Calculated properties

Ca₂WSeO₈ in I4̄, no. 82 | PET-OMAD-S (machine-learned potential) | isotropically averaged linear thermal expansion coefficient (TEC) at room temperature 15.07 10⁻⁶/K | Grüneisen parameter at room temperature 1.528 | constant-pressure heat capacity (Cp) at room temperature 229.3 J/(mol K) | entropy at 298.15 K 242.8 J/(mol K)
Mg2SnSiO6 in R3 | r2SCAN | isotropically averaged linear thermal expansion coefficient (TEC) at room temperature 6.952 10⁻⁶/K | CTE perpendicular to c at room temperature 6.000 10⁻⁶/K | linear expansion coefficient α_∥c at room temperature 8.858 10⁻⁶/K | Grüneisen parameter at room temperature 1.270 | constant-pressure heat capacity (Cp) at room temperature 173.3 J/(mol K) | entropy at 298.15 K 132.9 J/(mol K)
rock-salt SnTe | PET-OMAD-S (machine-learned potential) | isotropically averaged linear thermal expansion coefficient (TEC) at room temperature 15.87 10⁻⁶/K | Grüneisen parameter at room temperature 1.568 | constant-pressure heat capacity (Cp) at room temperature 50.30 J/(mol K) | entropy at 298.15 K 99.94 J/(mol K) [measured: linear thermal expansion coefficient = 21.3 10⁻⁶/K (298 K), heat capacity = 51.5 J/(mol K) (298.15 K), standard entropy = 101 J/(mol K) (298 K)]
chalcopyrite CuBSe₂ in I4̄2d, no. 122 | PBEsol | isotropically averaged linear thermal expansion coefficient (TEC) at room temperature 7.903 10⁻⁶/K | Grüneisen parameter at room temperature 1.131 | constant-pressure heat capacity (Cp) at room temperature 85.44 J/(mol K) | entropy at 298.15 K 108.12 J/(mol K)